DFT results

[GW (G0W0@r2SCAN)] orthorhombic SmF3 (No. 62) (remark: 4f levels left out): calculated Eg^dir = 12.13 eV, Z(VBM) = 0.80, CBM quasiparticle weight Z = 0.88
[DFT-HSE06] monoclinic Pt3SnO8 (No. 10): calculated Eg^dir = 1.62 eV, calculated band gap with SOC = 1.68 eV, mass density = 10.50 g cm⁻³, energy above the convex hull of competing phases = 10 meV atom⁻¹